{"formula": "orthorhombic Pb₃O₄", "sg": "Pbam", "case": "-0.5% uniaxial strain along [100]", "xc": "r2SCAN meta-GGA", "m_e* [m_e]": 0.55}
{"formula": "Ba2InRuO6", "sg": "Fm-3m", "xc": "r2SCAN meta-GGA", "mean net atomic charge of Ba from Bader analysis [e]": 1.59, "mean net atomic charge of In from Bader analysis [e]": 2.01, "mean net atomic charge of Ru from Bader analysis [e]": 2.12, "mean net atomic charge of O from Bader analysis [e]": -1.22}
{"formula": "tetragonal Y₅Cu₂Sn", "sg": "I4/mcm", "xc": "r2SCAN meta-GGA", "highest spin moment in any atom-centred sphere [μ_B]": 0.16}
{"formula": "A-La₂O₃", "case": "germanium substitutional on lanthanum adjacent to a silicon substitutional on lanthanum (Ge_La–Si_La)", "xc": "HSE06 hybrid DFT", "metastable transition level ε(2+/+) measured from the VBM [eV]": 3.64, "metastable transition level ε(2+/+) measured down from the CBM [eV]": 1.67, "metastable transition level ε(+/0) measured from the VBM [eV]": 2.38, "metastable transition level ε(+/0) measured down from the CBM [eV]": 2.93, "metastable transition level ε(0/-) measured from the VBM [eV]": 4.83, "metastable transition level ε(0/-) measured down from the CBM [eV]": 0.48}
{"formula": "cubic BaRhAs", "sg": "P2₁3", "xc": "r²SCAN+rVV10", "remark": "metallic, and in good metals electrons carry most of the heat", "Pugh's ratio B/G": 3.27, "longitudinal sound velocity [km s⁻¹]": 4.00, "transverse wave speed c_T [km s⁻¹]": 1.86, "average speed of sound [km s⁻¹]": 2.10, "Θ_D [K]": 215, "glass limit of κ_lat [W m⁻¹ K⁻¹]": 0.51}
{"formula": "tetragonal BaAuAl₂Ge", "sg": "I4mm", "case": "neutral antisite aluminum on the gold sublattice (Al_Au), 25-atom cell", "xc": "r2SCAN meta-GGA", "density of states within about 0.4 eV of the Fermi energy [states/eV per atom]": 0.285}
{"formula": "orthorhombic Ti₂NbN₃", "sg": "Immm", "xc": "r2SCAN meta-GGA", "reflectance (λ = 450 nm) [%]": 61, "reflectance (λ = 550 nm) [%]": 82, "reflectance (λ = 633 nm) [%]": 87, "reflectance (λ = 650 nm) [%]": 88}
{"formula": "C12H18Cl4N4Zn", "sg": "P-1", "xc": "r²SCAN+rVV10 shifted to the HSE06 gap", "photon energy hν at the 1 per micron onset of direct absorption [eV]": 4.13, "calculated absorption edge offset above E_g [eV]": 0.14, "photon energy hν at the 10 per micron onset of direct absorption [eV]": 4.29, "direct absorption coefficient at 589 nm [per μm]": 0.00, "theoretical maximum power conversion efficiency of a 0.5 μm thick solar cell from direct absorption [%]": 0.0}
{"formula": "triclinic C₁₈H₁₂BrN₅O", "sg": "P1̄", "xc": "r²SCAN+rVV10", "mean net atomic charge of C from Bader analysis [e]": 0.19, "mean net atomic charge of H from Bader analysis [e]": 0.08, "mean net atomic charge of O from Bader analysis [e]": -1.19, "mean net atomic charge of N from Bader analysis [e]": -0.62, "mean net atomic charge of Br from Bader analysis [e]": -0.08}
{"formula": "InBiO4", "sg": "Cmcm", "xc": "DFT (PBEsol)", "frequency of the lowest Γ-point optical mode (negative values denote imaginary frequencies) [cm⁻¹]": 28.68}
{"formula": "monoclinic BaYGaS₄", "sg": "P2₁/m", "case": "holes", "xc": "HSE06 with spin–orbit coupling", "largest ratio of power factor to scattering time at 300 K [×10¹⁰ W/(m K² s)]": 10, "largest ratio of power factor to scattering time at 600 K [×10¹⁰ W/(m K² s)]": 21, "largest ratio of power factor to scattering time at 900 K [×10¹⁰ W/(m K² s)]": 29}
{"formula": "monoclinic CuInF₆", "sg": "C2/m", "xc": "r²SCAN+rVV10", "Pugh's ratio B/G": 1.92, "longitudinal sound velocity [km s⁻¹]": 4.39, "transverse wave speed c_T [km s⁻¹]": 2.43, "average speed of sound [km s⁻¹]": 2.71, "Θ_D [K]": 350, "glass limit of κ_lat [W m⁻¹ K⁻¹]": 0.97}
{"formula": "LiMgCr4Se8", "sg": "F-43m", "xc": "r2SCAN meta-GGA", "crystallographic density D_x [g cm⁻³]": 4.81, "formation energy ΔE_cp relative to the most competing phases [meV/atom]": 19, "crystal binding energy relative to isolated atoms [eV per atom]": 3.64, "Fermi-level density of states [per eV per atom]": 0.43}
{"formula": "Pm-3m ZrRu(110) on Fdd2 Ag2O3(010)", "xc": "r²SCAN+rVV10", "remark": "this method failed a lab check: work of separation", "ideal work of separation (W_sep) [J m-2]": 9.09}
{"formula": "rhombohedral KCmO₂", "sg": "R3̄m", "xc": "r2SCAN meta-GGA", "mean net atomic charge of K from Bader analysis [e]": 0.81, "mean net atomic charge of curium from Bader analysis [e]": 2.01, "mean net atomic charge of O from Bader analysis [e]": -1.41}
{"formula": "monoclinic MgAu₂Zn₂Ga₂", "sg": "C2/m", "xc": "r2SCAN meta-GGA", "V_zz(Mg) [×10²¹ V/m²]": -0.04, "modulus of the magnesium nuclear quadrupole coupling e²Qq/h [MHz]": 0.213, "Mg NQR frequency ν_NQR (highest line) [MHz]": 0.063, "V_zz(Zn) [×10²¹ V/m²]": -1.74, "quadrupole asymmetry parameter for zinc": 0.03}